First-principles data

Compound, Symmetry, Functional, Result
AgSnSbS4, Imma, DFT (r2SCAN), energy above hull (E_hull) 45 meV/atom; cohesive energy Ec 3.24 eV/atom; crystal density 4.72 g/cm³; heat of formation with spin-orbit effects included -0.309 eV/atom
Fe9Al15O32, C2, r2SCAN+U, energy above hull (E_hull) 5 meV/atom; crystal density 4.31 g/cm³
LiZnH3, R-3c, HISS, polycrystalline shear wave velocity 2.693 km s⁻¹; Debye temperature from elastic constants 416.7 K
KTlWSe4, P2_1/m, r2SCAN+rVV10, main component Vzz of the EFG tensor at K -1.14 ×10²¹ V/m²; K-site field-gradient asymmetry parameter 0.85; K NQCC (absolute value) 1.66 MHz; max. NQR freq. (K) 0.927 MHz; main component Vzz of the EFG tensor at Tl 1.12 ×10²¹ V/m²; Tl-site field-gradient asymmetry parameter 0.32